Compound; Symmetry; System; Functional; Result
C26H16CuN4O4; P-1; -; r²SCAN+rVV10; "second-order elastic constant C24 -1.1 GPa; second-order elastic constant C25 -0.3 GPa; second-order elastic constant C26 -29.7 GPa; second-order elastic constant C34 4.7 GPa; second-order elastic constant C35 18.4 GPa; second-order elastic constant C36 3.8 GPa"
Ta3VRh4; I4/mmm; -; HSE12s; average volume per atom 15 A^3/atom
Mg₂Cd₂TeSe₃; C2, monoclinic; -; r²SCAN+rVV10 and r²SCAN; "electron Fröhlich parameter α_e 0.587; electron polaron binding energy 17 meV; m*_pol (electron) 0.19 m0; hole polaron coupling constant (Froehlich alpha) 1.23; binding energy E_pol of a hole polaron 36 meV; effective longitudinal optical phonon frequency 29 meV"
SrCuCoF₇; C2/c, monoclinic; -; r²SCAN+U; "G-modulus 30 GPa; Young's modulus 77 GPa"
La6AsP5; C2/m; -; r²SCAN+rVV10; "reflectance at a wavelength of 450 nm 30 %; reflectance at a wavelength of 550 nm 31 %; reflectance at a wavelength of 633 nm 33 %; reflectance at a wavelength of 650 nm 34 %"
Cd₂Hg₂SSe₃; P3m1, trigonal; -; TASK; calculated band gap 0.8 eV
zinc ferrite (100)/magnesium aluminate (100); -; -; r²SCAN+rVV10; shortest interatomic distance across the interface 1.89 Å
K2Ta3WO12; R-3m; -; r2SCAN meta-GGA; ΔE_f -2.7 eV atom⁻¹
TaVMo₆; P4/mmm, tetragonal; -; r2SCAN meta-GGA; "5d orbital population per Ta atom (occupied states) 3.9; occupied Ta 5d band center relative to the Fermi level -2.51 eV; 3d orbital population per V atom (occupied states) 3.8; occupied V 3d band center relative to the Fermi level -1.75 eV; 4d orbital population per Mo atom (occupied states) 5.2; occupied Mo 4d band center relative to the Fermi level -2.57 eV"
SrBi₂S₆; P3̄1m, trigonal; +2% uniaxial strain along [1-100], other dimensions held; mBEEF; calculated lowest direct bandgap 0.349 eV
Ba₃Ca₂Ag₄; C2/m, monoclinic; -; r2SCAN meta-GGA; "plasma frequency 2.61 eV; Fermi velocity v_F (rms) 3.62 ×10⁵ m/s; figure of merit ρ_0λ 29.3 ×10⁻¹⁶ Ω m²; lowest plasma frequency ω_p 1.82 eV; largest principal value of ω_p 3.06 eV; ρ × λ (best axis) 22.3 ×10⁻¹⁶ Ω m²"
HfTaCr; Imma, orthorhombic; -; r2SCAN meta-GGA; "small-sphere absorption in water over the 400–700 nm range 13 μm²/μm³; small-sphere absorption in water over the 700–1350 nm range 3.6 μm²/μm³"
NH4HCO3; Pccn; -; r²SCAN+rVV10; "carbon electric field gradient (V_zz) 2.79 ×10²¹ V/m²; electric field gradient asymmetry η at the carbon nucleus 0.58; nitrogen electric field gradient (V_zz) -0.46 ×10²¹ V/m²; electric field gradient asymmetry η at the nitrogen nucleus 0.84; N quadrupolar coupling constant C_Q (absolute value) 0.225 MHz; highest NQR transition frequency for N 0.216 MHz"
Zn2Ga5Al4; P-1; -; r2SCAN meta-GGA; "small-sphere absorption in water over the 400–700 nm range 2.1 μm²/μm³; small-sphere absorption in water over the 700–1350 nm range 0.66 μm²/μm³"
AgCu₄(AsO₄)₃; C2/c, monoclinic; -; r²SCAN+U; "hull distance 0.0 meV/atom; density 5.34 g/cm3"
Ca7Sb3N2; I4/mmm; -; r²SCAN+rVV10; Fermi-level DOS including spin-orbit effects 0.28 per eV per atom